DFT results

Calculations on MoMn (Cmmm) with PBEsol yield a unit cell volume of 52.83 Å³, a number of formula units Z of 2 and a volume per atom of 13.21 Å³.